Computed values

r²SCAN with HSE06 band edges gives F on O's site in Bi12GeO20 in I23 (site 8c at 0.3 0.3 0.3, in the growth that favours it most) a defect formation energy ΔHD,q (q = +1, EF = EV) of -1.96 eV and a defect formation energy ΔHD,q (q = -1, EF = EV) of 4.69 eV.
r²SCAN with HSE06 band edges predicts that the H_i defect in scheelite-type CaWO4 (optimal growth conditions for forming the defect) (remark: further charges may be stable) has a defect formation energy ΔHD,q (q = +1, EF = EV) of -1.80 eV, a defect formation energy ΔHD,q (q = 0, EF = EV) of 2.42 eV and a defect formation energy ΔHD,q (q = -1, EF = EV) of 6.54 eV.
r²SCAN with HSE06 band edges gives the H_i defect in MgBeO2 in Pna21 (optimal growth conditions for forming the defect) a defect formation energy ΔHD,q (q = +1, EF = EV) of -1.48 eV, a defect formation energy ΔHD,q (q = 0, EF = EV) of 3.79 eV and a defect formation energy ΔHD,q (q = -1, EF = EV) of 7.70 eV.
r²SCAN with HSE06 band edges predicts that the V_Cu defect in CuInSiS4 in I-4 (optimal growth conditions for forming the defect) (remark: further charges may be stable) has a defect formation energy ΔHD,q (q = 0, EF = EV) of 0.91 eV and a defect formation energy ΔHD,q (q = -1, EF = EV) of 1.34 eV.
r²SCAN with HSE06 band edges predicts that Sb on Ge's site in chalcopyrite ZnGeAs2 in I-42d (in the growth that favours it most) (remark: further charges may be stable) has a defect formation energy ΔHD,q (q = +1, EF = EV) of 0.23 eV, a defect formation energy ΔHD,q (q = 0, EF = EV) of 1.26 eV and a defect formation energy ΔHD,q (q = -1, EF = EV) of 2.56 eV.
r²SCAN+rVV10 with HSE06 band edges gives the V_S defect in C15H13ClN2O2S in P-1 (atomic chemical potentials pinned by the products of host decomposition) a defect formation energy ΔHD,q (q = +1, EF = EV) of 2.12 eV and a defect formation energy ΔHD,q (q = 0, EF = EV) of 1.76 eV.
r²SCAN with HSE06 band edges predicts that the Cu_i defect in YCuSe2 in C2/m (optimal growth conditions for forming the defect) has a defect formation energy ΔHD,q (q = +1, EF = EV) of -0.24 eV and a defect formation energy ΔHD,q (q = 0, EF = EV) of 1.67 eV.
r²SCAN with HSE06 band edges gives the Ba_K defect in KH in Fm-3m (atomic chemical potentials pinned by the products of host decomposition) (remark: further charges may be stable) a defect formation energy ΔHD,q (q = +1, EF = EV) of -2.46 eV and a defect formation energy ΔHD,q (q = -1, EF = EV) of 5.78 eV.
r²SCAN with HSE06 band edges gives O vacancy in Ca2(C2O4)Cl2·2H2O in C2/m (site 4h at 0 0.19 0.5, in equilibrium with the phases into which the crystal would decompose) a defect formation energy ΔHD,q (q = +2, EF = EV) of -1.14 eV and a defect formation energy ΔHD,q (q = 0, EF = EV) of 1.65 eV.
r²SCAN+rVV10 with HSE06 band edges gives the Sb_Te defect in 3R-MoTe2 in R3m (Wyckoff site 3a, (x, y, z) = (0, 0, 0.42), atomic chemical potentials minimizing the defect formation energy) a defect formation energy ΔHD,q (q = 0, EF = EV) of 1.16 eV and a defect formation energy ΔHD,q (q = -1, EF = EV) of 1.24 eV.
r²SCAN with HSE06 band edges gives Se on P's site in BaPt2P3 in P21/c (site 4e at 0.07 0.12 0.57, in the growth that favours it most) a defect formation energy ΔHD,q (q = +1, EF = EV) of 1.08 eV and a defect formation energy ΔHD,q (q = 0, EF = EV) of 1.54 eV.
r²SCAN with HSE06 band edges gives F on S's site in CdZnS2 in P-4m2 (in the growth that favours it most) a defect formation energy ΔHD,q (q = +1, EF = EV) of -0.50 eV and a defect formation energy ΔHD,q (q = -1, EF = EV) of 3.37 eV.
r²SCAN with HSE06 band edges predicts that the S_O defect in Sr2(NO3)(OH)3 in P-62m (3f site at (0.81, 0, 0), in equilibrium with the decomposition phases) (remark: further charges may be stable) has a defect formation energy ΔHD,q (q = +2, EF = EV) of 5.52 eV, a defect formation energy ΔHD,q (q = +1, EF = EV) of 7.41 eV and a defect formation energy ΔHD,q (q = 0, EF = EV) of 8.61 eV.
r²SCAN+rVV10 with HSE06 band edges gives the O_S defect in orthorhombic PdS2 (optimal growth conditions for forming the defect) a defect formation energy ΔHD,q (q = 0, EF = EV) of 1.24 eV and a defect formation energy ΔHD,q (q = -1, EF = EV) of 2.39 eV.
r²SCAN+rVV10 with HSE06 band edges predicts that interstitial N in ThNBr in P4/nmm (in the growth that favours it most) (remark: further charges may be stable) has a defect formation energy ΔHD,q (q = +2, EF = EV) of 1.84 eV, a defect formation energy ΔHD,q (q = +1, EF = EV) of 2.79 eV and a defect formation energy ΔHD,q (q = 0, EF = EV) of 4.20 eV.
r²SCAN with HSE06 band edges gives Ga on Ge's site in alpha-cristobalite GeO2 in P41212 (in the growth that favours it most) a defect formation energy ΔHD,q (q = 0, EF = EV) of 2.09 eV and a defect formation energy ΔHD,q (q = -1, EF = EV) of 4.48 eV.
r²SCAN with HSE06 band edges gives the V_O defect in Ti3SnO7 in P21/m (2e site, x = 0.34, y = 0.25, z = 0.45, in the growth limit that most favours the defect) (remark: further charges may be stable; By its imaginary polar vibration the perfect crystal would distort at 0 K, and these numbers are for the undistorted form) a defect formation energy ΔHD,q (q = +2, EF = EV) of -2.25 eV, a defect formation energy ΔHD,q (q = +1, EF = EV) of -0.17 eV and a defect formation energy ΔHD,q (q = 0, EF = EV) of 1.67 eV.
r²SCAN with HSE06 band edges gives the V_La defect in La3AgSiSe7 in P63 (optimal growth conditions for forming the defect) (remark: further charges may be stable) a defect formation energy ΔHD,q (q = +1, EF = EV) of 1.70 eV, a defect formation energy ΔHD,q (q = -1, EF = EV) of 3.13 eV, a defect formation energy ΔHD,q (q = -2, EF = EV) of 3.64 eV and a defect formation energy ΔHD,q (q = -3, EF = EV) of 4.57 eV.
r²SCAN+rVV10 with HSE06 band edges predicts that the Te_Sb defect in Na2AuSb in Cmcm (optimal growth conditions for forming the defect) (remark: further charges may be stable) has a defect formation energy ΔHD,q (q = +1, EF = EV) of 0.13 eV and a defect formation energy ΔHD,q (q = 0, EF = EV) of 0.79 eV.
r²SCAN+rVV10 with HSE06 band edges gives F on O's site in α-Bi2O2(SeO3) in Aem2 (site 4a at 0 0 0.25, in the growth that favours it most) (remark: further charges may be stable) a defect formation energy ΔHD,q (q = +1, EF = EV) of -1.86 eV.
r²SCAN+rVV10 with HSE06 band edges predicts that the V_Se defect in Ag2CdGeTe3Se in Cm (optimal growth conditions for forming the defect) (remark: further charges may be stable) has a defect formation energy ΔHD,q (q = 0, EF = EV) of 1.65 eV.
r²SCAN+rVV10 with HSE06 band edges gives the Se_Mo defect in 3R-MoSeS in R3m (optimal growth conditions for forming the defect) a defect formation energy ΔHD,q (q = +1, EF = EV) of 3.53 eV, a defect formation energy ΔHD,q (q = 0, EF = EV) of 3.44 eV, a defect formation energy ΔHD,q (q = -1, EF = EV) of 4.03 eV, a defect formation energy ΔHD,q (q = -2, EF = EV) of 5.13 eV and a defect formation energy ΔHD,q (q = -3, EF = EV) of 6.84 eV.
r²SCAN with HSE06 band edges gives interstitial Li in LiAg2PS4 in I-42m (in the growth that favours it most) (remark: further charges may be stable) a defect formation energy ΔHD,q (q = +1, EF = EV) of 0.21 eV.
r²SCAN with HSE06 band edges predicts that the V_Ga defect in defect chalcopyrite ZnGa2Se4 (2b position, fractional coordinates 0, 0, 0.5, optimal growth conditions for forming the defect) (remark: further charges may be stable) has a defect formation energy ΔHD,q (q = +3, EF = EV) of 1.19 eV, a defect formation energy ΔHD,q (q = +2, EF = EV) of 1.29 eV, a defect formation energy ΔHD,q (q = +1, EF = EV) of 1.84 eV, a defect formation energy ΔHD,q (q = 0, EF = EV) of 2.83 eV, a defect formation energy ΔHD,q (q = -1, EF = EV) of 3.38 eV and a defect formation energy ΔHD,q (q = -2, EF = EV) of 4.58 eV.
r²SCAN+rVV10 with HSE06 band edges predicts that H vacancy in C11H13ClN2O2 in P21 (site 2a at 0.18 0.02 0.57, in equilibrium with the phases into which the crystal would decompose) has a defect formation energy ΔHD,q (q = 0, EF = EV) of 1.74 eV and a defect formation energy ΔHD,q (q = -1, EF = EV) of 3.42 eV.
r²SCAN with HSE06 band edges predicts that Li on Mg's site in MgTe2O5 in Pbcn (in the growth that favours it most) has a defect formation energy ΔHD,q (q = 0, EF = EV) of 1.36 eV and a defect formation energy ΔHD,q (q = -1, EF = EV) of 1.41 eV.
r²SCAN with HSE06 band edges predicts that the Si_Ga defect in Cu2GaAlSe4 in I-42m (optimal growth conditions for forming the defect) has a defect formation energy ΔHD,q (q = +1, EF = EV) of 0.04 eV, a defect formation energy ΔHD,q (q = 0, EF = EV) of 1.39 eV and a defect formation energy ΔHD,q (q = -1, EF = EV) of 2.90 eV.